We ran r2SCAN+rVV10 on calcite-type magnesium carbonate and found that its net magnetization is 0.00 μ_B/atom.
When Bi1 Ca2 Rh2 (space group No. 15) is calculated with r2SCAN, the ωp is 2.48 eV, the rms electron group velocity at EF is 4.32 ×10⁵ m/s, the ρλ is 37.8 ×10⁻¹⁶ Ω m², the smallest intraband plasma frequency is 1.76 eV, the maximum plasma frequency is 3.29 eV and the electrical resistivity times electron mean free path (ρ·λ) for transport along the best axis is 24.4 ×10⁻¹⁶ Ω m².
We ran r2SCAN+rVV10 with HSE06 band edges on Nd replacing Ge in ordered GeSe0.5S0.5 (space group Pmc21) (site 2a at 0 0.11 0, in the growth that favours it most) and found that its defect formation energy of the +1 charge state for EF at the valence band edge is 0.37 eV and its defect formation energy of the -1 charge state for EF at the valence band edge is 2.56 eV.
When Th2Cu4GaSi3 (space group P-4m2) is calculated with r2SCAN, the interband imaginary permittivity ε″ at 0.5 eV is 55, the interband imaginary permittivity ε″ at 0.75 eV is 33, the interband imaginary permittivity ε″ at 1 eV is 28, the interband imaginary permittivity ε″ at 1.25 eV is 25, the interband imaginary permittivity ε″ at 1.5 eV is 21 and the interband imaginary permittivity ε″ at 2 eV is 23.
We ran r2SCAN on Co3 Mg2 P1 (space group No. 194) and found that its shortest Co–P distance is 2.37 Å and its shortest Mg–Co distance is 2.74 Å.
When S(i) in Al4 Ba1 S7 (space group No. 31) (Δμ at the growth limit of lowest defect ΔHf) is calculated with r2SCAN with HSE06 band edges, the defect formation energy of the +2 charge state for EF at the valence band edge is -0.06 eV, the defect formation energy of the +1 charge state for EF at the valence band edge is 0.58 eV, the defect formation energy of the 0 charge state for EF at the valence band edge is 1.45 eV, the defect formation energy of the -1 charge state for EF at the valence band edge is 4.45 eV and the defect formation energy of the -2 charge state for EF at the valence band edge is 6.92 eV.
We ran r2SCAN on Al4 Mn1 Se8 Zn1 (space group No. 5) (for T = 600 K) and found that its median mean free path (MFP) of heat-conducting phonons is 51 nm, its median group velocity vg of the heat carriers is 2.3 km s⁻¹ and its median relaxation time of heat-carrying phonons is 20 ps.
When Hg1 In4 Te3 (space group No. 31) is calculated with r2SCAN+rVV10, the K0 is 31 GPa.
We ran r2SCAN+rVV10 with HSE06 band edges on O(Sb) in wurtzite indium antimonide (Δμ at the growth limit of lowest defect ΔHf) (remark: further charges may be stable) and found that its defect formation energy of the 0 charge state for EF at the valence band edge is 2.43 eV and its defect formation energy of the -1 charge state for EF at the valence band edge is 2.70 eV.
We ran r2SCAN on Mg14 N9 O12 Ti7 (space group No. 156) and found that its net magnetization is 0.00 μ_B/atom.
When CsK2AuO2 (space group Pnma) is calculated with r2SCAN, the ⟨V_Bader⟩(Cs) is 35.5 Å3, the ⟨V_Bader⟩(K) is 20.2 Å3, the ⟨V_Bader⟩(Au) is 32.6 Å3 and the ⟨V_Bader⟩(O) is 17.2 Å3.
We ran PBEsol on Co1 Hf2 In1 (space group No. 123) (FM spin arrangement) and found that its formation energy per atom is -0.27 eV/atom.
When Li2NiSi2 (space group P-3m1) is calculated with PBEsol, the calculated energy band gap is 0.00 eV.
When Cd2 Hg1 S2 Te1 (space group No. 156) is calculated with PET-OMat-S (machine-learned potential), the elastic modulus C44 is 11.92 GPa, the Voigt-Reuss-Hill Poisson ratio ν_VRH is 0.357, the longitudinal acoustic velocity (polycrystalline average) is 3.286 km s⁻¹, the aggregate shear-wave velocity VS is 1.551 km s⁻¹ and the Debye temperature from elastic constants is 167.9 K.
We ran r2SCAN+rVV10 with HSE06 band edges on a vertical MoSe2/PtO2 heterostructure of monolayers and found that its CBM of MoSe2 relative to PtO2 is 0.806 eV.
We ran r2SCAN + spin-orbit coupling on Bi1 Cu1 O1 Se2 Sr1 (space group No. 11) (remark: The undoped crystal's own electrons and holes change the coefficient by 10 μV/K or more up to 10¹⁸ per cm³ at 600 K and up to 10¹⁹ at 900 K, and the second set's often at heavier doping and lower temperature too. Those values, of which some even have their sign reversed, hang on the gap, and on giving electrons and holes the same relaxation time. r2SCAN usually makes a gap too narrow. HSE06 gives these bands a gap of 1.40 eV) and found that its intrinsic thermopower at 600 K with a scattering rate proportional to the density of states is -686 μV/K and its intrinsic thermopower at 900 K with a scattering rate proportional to the density of states is -470 μV/K.